Simulation summary

Compound  Symmetry  Case  Method  Remark  Result  experiment
F2 Li1 Mn3 S4  P3̄m1  -  r2SCAN+rVV10  -  volume magnetization μ0M 0.88 T; spin polarization at the Fermi level 99 %  -
Ca6Ga2As2Se5  R3m  neutral Se vacancy, Se-rich  r2SCAN+rVV10  -  formation enthalpy 5.08 eV  -
stannite-type Cu₂CdSiTe₄  -  neutral Cd vacancy, cadmium chemical potential at its upper limit  r2SCAN+rVV10  -  defect formation energy (no ionic relaxation) 1.75 eV; net magnetic moment change Δμ 0.0 Bohr magnetons  -
Ba1 In2 Se2 Te2  Cccm  -  PET-MAD-S 1.6 (machine-learned potential)  -  Debye temperature derived from elastic moduli 149.8 K  -
ZnPo  P63mc  -  PBEsol  -  lowest optical phonon frequency at Γ (imaginary shown as negative) 26.81 1/cm  -
Pb2 S1 Se2 Zn1  P3̄m1  -  r2SCAN+rVV10  -  mean atomic volume 24.3 Å³/atom  -
La5In2Si  Pbam  -  r2SCAN  -  elastic tensor component C44 28.8 GPa; elastic tensor component C55 28.5 GPa; elastic tensor component C66 15.2 GPa  -
stannite Cu₂CdSnTe₄  -  uniaxial [001] strain of +1.6%, laterally clamped  HSE06  -  calculated VBM–CBM gap 0.69 eV  -
K1 O3 P1  P2₁/c  H interstitial, at the allowed chemical potentials that minimize its formation energy  r2SCAN with HSE06 band edges  -  formation energy (charge +1, Fermi level at VBM) -2.48 eV; formation energy (charge -1, Fermi level at VBM) 6.14 eV  -
Ti₃SiC₂ (101̄2) [P6₃/mmc] on a MgO (100) [Fm3̄m] substrate  -  -  r2SCAN+rVV10  -  closest atomic contact across the interface 1.96 Å; interfacial dipole 1.31 eV  -
Co4 Zn5  I4/mmm  -  r2SCAN  -  principal EFG component Vzz at the Co site -1.29 ×10²¹ V/m²; (Vxx − Vyy)/Vzz at the Co site 0.37; absolute value of eQV_zz/h at the cobalt nucleus 13.1 MHz; highest-frequency Co NQR line 2.76 MHz  -
La4InSi  P21/m  -  r2SCAN  -  ωp 1.78 eV; Fermi-surface rms average of vF 2.36 ×10⁵ m/s; ρλ 39.7 ×10⁻¹⁶ Ω m²; smallest intraband plasma frequency 1.64 eV; maximum plasma frequency 1.87 eV; ρ0λ along the best axis 35.2 ×10⁻¹⁶ Ω m²  -
La1 Rh2 Zn3  P6/mmm  -  r2SCAN  -  ⟨V_Bader⟩(La) 21.9 Å3; ⟨V_Bader⟩(Rh) 19.2 Å3; ⟨V_Bader⟩(Zn) 14.8 Å3  -
PdNi2Al  P4/mmm  -1.5% uniaxial strain along [001]  LDA  -  density of states within about 0.2 eV of the Fermi energy 1.052 states/eV per atom; mean magnitude of the group velocity on the Fermi surface 2.418 10⁵ m/s; degree of spin polarisation around EF -19.66 %; largest local spin magnetic moment μ_spin 0.202 Bohr magnetons  -
Cu1 Ni1 Zn2  Fm3̄m  -  r2SCAN  -  bare conduction-electron plasma energy Ep 8.15 eV; energy of the lowest plasmon mode 13.66 eV; −Re(ε)/Im(ε) at a wavelength of 633 nm 1.1; total solar absorptance of an opaque surface 28 %; VLT (10 nm film) 44 %; interband ε2 averaged over 800–2500 nm 5.5  -
K2 Pa1 Se6 U2  C2/m  -  r2SCAN+rVV10  -  principal EFG component Vzz at the K site -1.13 ×10²¹ V/m²; (Vxx − Vyy)/Vzz at the K site 0.06; absolute value of eQV_zz/h at the potassium nucleus 1.64 MHz; highest-frequency K NQR line 0.822 MHz  -
O1 Zn1  -  S dopant on an O site paired with the Zn vacancy  PBE0  S_O–v_Zn can rearrange into a lower defect  binding energy Eb (S_O⁰ + V_Zn⁺ ⇌ (S_O–V_Zn)⁺, > 0 is attractive) 2.93 eV; binding energy Eb (S_O⁰ + V_Zn⁰ ⇌ (S_O–V_Zn)⁰, > 0 is attractive) 2.22 eV; binding energy Eb (S_O⁰ + V_Zn²⁻ ⇌ (S_O–V_Zn)²⁻, > 0 is attractive) 0.69 eV  -
α-Zr  -  (101̄0) face  r2SCAN  -  electron work function 3.75 eV  Zr (P63/mmc): work function = 4.05 eV (thermionic)
Mn1 S4 Sn1  P2/m  -  r2SCAN+rVV10  -  shortest Mn–S distance 2.38 Å; shortest Sn–S distance 2.53 Å  -
non-crystalline Si₁₈C₅₁H₃₁ (ρ = 1.798 g/cm³)  -  -  r2SCAN+rVV10  a learned potential made the glass; this method failed its lab check; its conductivities tend to be low  Allen–Feldman κ at 100 K 0.305 W/(m K); Allen–Feldman κ at 150 K 0.442 W/(m K); Allen–Feldman κ at 200 K 0.541 W/(m K); Allen–Feldman κ at 250 K 0.613 W/(m K); Allen–Feldman κ at 400 K 0.737 W/(m K); Allen–Feldman κ at 500 K 0.779 W/(m K)  -
Pd1 Zn5  P6̄2m  -  SevenNet-0 (machine-learned potential)  doubtful: it relaxed to a cell whose proportions differ from the given one's by over 8%  Hill shear modulus 12.35 GPa; Young's modulus (Voigt–Reuss–Hill average) 35.38 GPa; single-crystal elastic constant C11 130.7 GPa; single-crystal elastic constant C12 97.45 GPa; single-crystal elastic constant C13 79.01 GPa; single-crystal elastic constant C33 78.93 GPa  -
ordered chalcopyrite ZnSnP₂  -  Sn vacancy  r2SCAN with HSE06 band edges  further charges may be stable  E(2+/+) - E_VBM 0.04 eV; E_CBM - E(2+/+) 1.63 eV; E(+/0) - E_VBM 0.28 eV; E_CBM - E(+/0) 1.40 eV  -
Al1 Ga9 Sc2  P4/mmm  -  r2SCAN  -  shortest Ga–Al distance 2.87 Å; nearest-neighbour Ga–Ga distance 2.87 Å; shortest Sc–Ga distance 2.87 Å  -
Al1 Pt9 Sn2  P4/mmm  Co dopant on a Pt site (site 3 of 4), 1/36 substitution  r2SCAN  -  density of states within about 0.4 eV of the Fermi energy 0.381 states/eV per atom; degree of spin polarisation around EF -8.88 %; M_tot per cell 2.832 Bohr magnetons; largest local spin magnetic moment μ_spin 2.015 Bohr magnetons  -
Ba1 Mg6 Si2  P4/mmm  -  r2SCAN  -  ωp 4.48 eV; Fermi-surface rms average of vF 7.98 ×10⁵ m/s; ρλ 20.5 ×10⁻¹⁶ Ω m²; smallest intraband plasma frequency 4.14 eV; maximum plasma frequency 5.09 eV; ρ0λ along the best axis 17.0 ×10⁻¹⁶ Ω m²  -
EuNi2V2O8  R-3  -  r2SCAN+U shifted to the HSE06 gap  -  calculated excess of the optical onset over the energy gap 0.01 eV; absorption threshold for vertical transitions at α = 10 μm⁻¹ 1.78 eV; absorption coefficient at 589 nm from direct transitions 8.7 per μm; theoretical maximum power conversion efficiency of a 0.5 μm thick solar cell from direct absorption 23.1 %  -
Cd1 S1 Se1 Zn1  Pmm2  -  PBEsol on HSE06 bands + spin-orbit coupling  -  μn (directional avg., T = 300 K) 515.7 cm2/V·s; directionally averaged electron mobility in the plane of the applied strain at room temperature 517.0 cm2/V·s; out-of-plane electron mobility at room temperature under in-plane strain 513.0 cm2/V·s; direction-averaged hole drift mobility at room temperature 62.53 cm2/V·s; average μh in the strain plane at room temperature 72.45 cm2/V·s; p-type carrier mobility at room temperature, perpendicular to the plane of applied strain 42.69 cm2/V·s  -
As2 Ge3 P1  C2/m  -  r2SCAN+rVV10  -  elastic tensor component C46 15.7 GPa  -
pyrochlore Yb₂Ru₂O₇  -  -  PBEsol+U  without LO-TO splitting  top zone-centre optical mode 729 1/cm  -
S8 V1 Zr3  R3̄m  -  r2SCAN+rVV10  -  mean atomic volume 22.2 Å³/atom  -
As5 Th1 Y4  Immm  -  phonons alone in r2SCAN, at 300 K  -  electron λ_mfp (300 K, r2SCAN) 15.5 nm  -
Ca3 Sn4 Y3  Amm2  -  r2SCAN  -  ⟨V_Bader⟩(Ca) 16.2 Å3; ⟨V_Bader⟩(Y) 24.2 Å3; ⟨V_Bader⟩(Sn) 43.6 Å3  -